Measurements on K2CuP4O12 (Cc) find a density of 2.91 g/cm³ (single crystal, X-ray diffraction). We ran r2SCAN+U on K2CuP4O12 (No. 9) and found that its energy above the hull (EAH) is 0.0 meV atom⁻¹ and its calculated density is 2.93 g/cm³.
When Ga substituting for Si (site 1 of 3) in TiCo6Si6 (P-31m) (1 in 18) is calculated with TM, the DOS near EF (about ±0.4 eV) is 0.606 states/eV per atom, the electron spin polarization in an energy window around EF is -2.26 % and the largest local spin magnetic moment μ_spin is 0.411 μB.
When tetragonal MgSiAs2(101) on top of tetragonal ZnSnP2(101), lattice match 2 is calculated with r2SCAN+rVV10, the work of separation per unit interface area is 2.05 J/m², the minimum film–substrate interatomic distance is 2.25 Å and the interface dipole Δ is -0.48 eV.
We ran HSEsol on CaReF6 (R-3) (-2% biaxial strain in the (11-20) plane) and found that its mean atomic volume is 17.2 Å^3/atom.